Computed values

GGA-PBEsol gives CuTiZr2 (P4/mmm, no. 123) (remark: without LO-TO splitting) a highest zone-center phonon of 239 cm⁻¹.

r²SCAN predicts that Pd3Sr2Ge (R-3m, no. 166) has a mean Bader charge (Sr) of 1.31 e, a mean Bader charge (Pd) of -0.73 e and a mean Bader charge (Ge) of -0.42 e.

r²SCAN+rVV10 gives the BeAl2O4(100)–Ir(111) interface (remark: this method failed a lab check: a work of adhesion's change between two substrates) a work of separation of 1.50 J/m², a work of adhesion (at most twice the metal's surface energy) of 1.50 J/m² and a contact angle of 119 degrees.

r²SCAN gives La2Pt4CuGa3 (P-4m2) a states at the Fermi level per eV per atom of its element (La 5d) of 0.61, a states at the Fermi level per eV per atom of its element (La 4f) of 0.087, a states at the Fermi level per eV per atom of its element (Pt 5d) of 0.26, a states at the Fermi level per eV per atom of its element (Cu 3d) of 0.10, a states at the Fermi level per eV per atom of its element (Ga 4s) of 0.054 and a states at the Fermi level per eV per atom of its element (Ga 4p) of 0.43.

r²SCAN predicts that GdMn2Ge2 (I4/mmm) has a mean Bader charge (Gd) of 1.56 e, a mean Bader charge (Mn) of 0.42 e and a mean Bader charge (Ge) of -1.20 e.

N12-SX gives Ti2NiFeO6 (R3, no. 146) a magnetic moment of 0.60 μB per atom.

r²SCAN predicts that OsGaSrO5 (C2/c, no. 15) has a largest spin moment within a sphere of 1.17 μB and a best other order less best altermagnet of -19 meV per magnetic atom.

r²SCAN+U gives FeMn2F8 (I-42m, no. 121) a reflectance (450 nm) of 12 %, a reflectance (550 nm) of 6 %, a reflectance (633 nm) of 3 % and a reflectance (650 nm) of 4 %.

HSE06+D3 gives CsI2Cl (P63/mmc, no. 194) a calculated least direct gap of 2.50 eV, a calculated band gap with spin-orbit coupling of 2.03 eV, a density of 4.70 g/cm³ and an energy above competing phases of 71 meV/atom.

PET-OMat-S (machine-learned potential) gives ordered In0.25Ga0.75N (Pmm2, no. 25) an elastic Debye temperature of 536.4 K.

GGA-PBEsol predicts that ZnNaK2F6 (Fm-3m, no. 225) has a formation energy of -2.40 eV per atom.

r²SCAN+rVV10 gives BiInSn2Te4 (I-4m2) a bulk modulus of 46 GPa.

r²SCAN predicts that Sc6SbS4 (Cmcm, no. 63) has a permittivity at 633 nm (ε1) of -6.8 and a permittivity at 633 nm (ε2) of 8.0.

HSE06 with spin-orbit coupling where it matters, at 300 K predicts that thortveitite-type Ca2As2O7 has a density-of-states mass of the holes in HSE06 of 5.83 mₑ.

r²SCAN gives GaCr3C (Cmcm, no. 63) a density of 6.66 g/cm³, an energy above competing phases of 50 meV/atom, a cohesive energy of 4.22 eV/atom and a states at Fermi level of 0.57 per eV per atom.

the Boltzmann equation for a metal (on r²SCAN's electron-phonon coupling, with PBEsol's spin-orbit correction) predicts that TaMo2 (P4/mmm) has a mean free path of electrons at 300 K in r2SCAN, with any correction for spin-orbit coupling of 19.2 nm, a phonon-limited resistivity at 300 K of 5.13 μΩ cm, a resistivity at 300 K of a square wire 8 nm wide in r2SCAN, with any correction for spin-orbit coupling of 16.4 μΩ cm, a Drude lifetime of the electrons at 300 K in r2SCAN, with any correction for spin-orbit coupling of 21.0 fs, a ratio of the highest to the lowest resistivity by direction in r2SCAN, with any correction for spin-orbit coupling of 1.24 and a phonon-limited resistivity at 300 K along the best direction in r2SCAN, with any correction for spin-orbit coupling of 4.80 μΩ cm.

HSEsol predicts that PbBeSnTe3 (Imm2) has a calculated band gap of 0.00 eV.

r²SCAN+rVV10 predicts that CuPSe4 (C2/c, no. 15) has a hole mass (at 7° from c) of 1.3 m_e, a hole mass (along b) of 1.8 m_e and a hole mass (at 7° from the normal to the bc plane) of 5.2 m_e.

r²SCAN predicts that Y3As2S (P-3m1) has an interband ε2 (3 eV) of 8.6 and an interband ε2 (5 eV) of 8.5.

r²SCAN+U predicts that MoMg2O4 (P4122, no. 91) has a magnetic moment of 0.00 μB per atom.

HSE gives ZnNi4Sb (C2/m, no. 12) a lowest optical phonon at the zone centre (negative if imaginary) of 46.63 cm⁻¹.

HSE predicts that the (001) facet of wolframite-type NbScO4 (O termination above O and ScNb, from the bulk band edges) has a surface electron affinity of 3.06 eV.

r²SCAN+U+rVV10 predicts that Mn2KRb3Cl8 (P-3m1, no. 164) has a hole mass (in the ab plane) of 5.9 m_e.

r²SCAN gives Ag2Cu5 (C2/m, no. 12) a volume of 13.2 Å³ per atom.

r²SCAN gives Zn3Ni2Zr2 (C2/m, no. 12) a unscreened plasma energy of free electrons of 4.00 eV, a least unscreened plasma energy over polarisations of 2.79 eV, a lowest plasmon of 14.76 eV, a plasmonic quality −ε1/ε2 at 633 nm of 0.26, a sunlight absorbed by an opaque piece of 38 % and a daylight through a 10 nm film of 26 %.

r²SCAN+rVV10 predicts that La2CaTe4 (I-42d, no. 122) (T/K = 600) has a lattice thermal conductivity of 0.58 W/(m K), an isotopically pure lattice thermal conductivity of 0.58 W/(m K), a lattice thermal conductivity in 100 nm grains of 0.54 W/(m K), a lattice thermal diffusivity of 0.45 mm²/s, an isochoric heat capacity of 1.29 MJ/(m³ K) and a heat capacity weighted anharmonic linewidth percent of frequency of 6.0.

r²SCAN+U predicts that FrCuVF6 (Imma) has an electron effective mass of 17.00 electron masses.

r²SCAN predicts that In5Pd (Pmma, no. 51) has a formation energy of -0.22 eV per atom.

r²SCAN gives Pd12Y3Ca (P4/mmm, no. 123) a wavelength (dip in reflectance) of 650 nm and a reflectance (dip in reflectance) of 41 %.

HSE predicts that ScMnBi2O6 (C2/c, no. 15) has a calculated least direct gap of 3.36 eV and a calculated band gap with spin-orbit coupling of 3.30 eV.

GGA-PBEsol gives Ni7Fe2 (P-62m, no. 189) a density of states within about 0.2 eV of the Fermi level of 0.922 states/eV per atom, a spin polarisation near the Fermi level of -60.17 % and a largest spin moment on one atom of 2.627 μB.

GGA-PBEsol gives NiCsS2 (R-3m, no. 166) a magnetic moment of 0.24 μB per atom.